According to r²SCAN, K₂La₂Si₃O₁₀ [I4/mmm] has a volume of the conventional unit cell (Z = 2) of 392.1 Å³ and a volume per atom of 11.53 Å³. According to PW91, TaNbMo [P3m1] has a volume of the conventional unit cell (3 atoms) of 51.76 Å³. At the GGA-PBEsol level, Zr₂TiGe₂ [P4/mbm] shows a volume of the conventional unit cell of 179.6 Å³ and a number of formula units Z of 2. According to r²SCAN, Zr₂CO [Fd3̄m] has a volume of the conventional unit cell of 810.2 Å³ and a number of atoms in the cell of 64. According to r²SCAN, GaAl₄Sb₂As₃ [R3m] has a volume of the conventional unit cell (hexagonal axes) of 762.2 Å³ and a number of atoms in the cell of 30. According to r2SCAN+rVV10, cubic BaTiO3 [Pm-3m] has a volume of the conventional unit cell of 63.20 Å³ and a number of formula units Z of 1. According to r²SCAN, TiCrAs [P-62m] has a volume of the conventional unit cell (9 atoms) of 134.4 Å³. According to r²SCAN, Rb2GeSe2O8 [R-3m] has a volume of the conventional unit cell (hexagonal axes) of 603.4 Å³, a number of formula units Z of 3 and a volume per atom of 15.47 Å³. According to PET-OMat-S (machine-learned potential), BaWAs3 [C2/m] has a volume of the conventional unit cell (Z = 4) of 590.1 Å³. At the DFT-LDA level, CdSnSTe [Amm2] shows a volume of the conventional unit cell of 198.2 Å³ and a number of atoms in the cell of 8. According to PET-MAD-S 1.6+D3(BJ) (machine-learned potential), Ba₂SrNSb [P4/mmm] has a volume of the conventional unit cell of 153.3 Å³, a number of atoms in the cell of 5 and a volume per atom of 30.66 Å³. According to DFT-LDA, MoCr₄In [F4̄3m] has a volume of the conventional unit cell of 307.3 Å³ and a number of formula units Z of 4. At the r²SCAN level, ZrCuAl₃ [P4/mmm] shows a volume of the conventional unit cell (Z = 3) of 244.8 Å³ and a volume per atom of 16.32 Å³. According to r²SCAN, Y4B3 [Pmma] has a volume of the conventional unit cell (Z = 8) of 1119 Å³. At the PET-OMAD-S (machine-learned potential) level, PbSc₂B₂O₇ [R32] shows a volume of the conventional unit cell (hexagonal axes) of 597.3 Å³ and a number of atoms in the cell of 36. At the AM05 level, La₂Ni₂AlSi [P4mm] shows a volume of the conventional unit cell (Z = 1) of 120.9 Å³. At the PET-OMAD-S (machine-learned potential) level, Nb6AlSb [Pm-3] shows a volume of the conventional unit cell (8 atoms) of 140.4 Å³ and a volume per atom of 17.55 Å³. At the HSE level, AgScHfSe₂S₂ [P4₁22] shows a volume of the conventional unit cell (Z = 4) of 661.1 Å³. According to r²SCAN, TiNbC₂ [R3̄m] has a volume of the conventional unit cell (hexagonal axes) of 257.3 Å³ and a number of atoms in the cell of 24. At the r2SCAN+rVV10 level, InTaF8 [P-1] shows a volume of the conventional unit cell of 321.2 Å³, a number of atoms in the cell of 20 and a volume per atom of 16.06 Å³. At the PET-OMat-S (machine-learned potential) level, Pd5Pt3Te12 [Pm] shows a volume of the conventional unit cell (Z = 1) of 495.1 Å³. At the MS-B86bl level, cubic molybdenum monocarbide shows a volume of the conventional unit cell (8 atoms) of 82.70 Å³. At the r²SCAN level, NbWCN [Pmm2] shows a volume of the conventional unit cell (Z = 1) of 42.60 Å³ and a volume per atom of 10.65 Å³. At the r²SCAN level, Fe₂MnGe [Fm3̄m] shows a volume of the conventional unit cell (16 atoms) of 194.2 Å³ and a volume per atom of 12.14 Å³. According to r²SCAN, CsTlSnF6 [P312] has a volume of the conventional unit cell (9 atoms) of 210.5 Å³. According to r²SCAN, CoNi₃SiGe₃ [Pm] has a volume of the conventional unit cell (Z = 1) of 102.6 Å³ and a volume per atom of 12.83 Å³. According to GGA-PBEsol, MgNi₂Ga [P4/mmm] has a volume of the conventional unit cell of 51.10 Å³ and a number of formula units Z of 1. According to r2SCAN+D3(BJ), InGaSTe [P3m1] has a volume of the conventional unit cell of 227.1 Å³ and a number of atoms in the cell of 8. At the r²SCAN level, Ag₂CdSnSe₂Te₂ [Fmm2] shows a volume of the conventional unit cell (Z = 4) of 989.0 Å³. According to r2SCAN+rVV10, ZnSnSSe [P63mc] has a volume of the conventional unit cell (Z = 2) of 209.1 Å³ and a volume per atom of 26.14 Å³. At the SevenNet-l3i5 (machine-learned potential) level, Hf₂ZrGeO₈ [Pm] shows a volume of the conventional unit cell of 140.2 Å³ and a number of formula units Z of 1. At the PBE+D3(BJ) level, AlSn [R3̄m] shows a volume of the conventional unit cell (hexagonal axes, Z = 3) of 131.8 Å³ and a volume per atom of 21.97 Å³.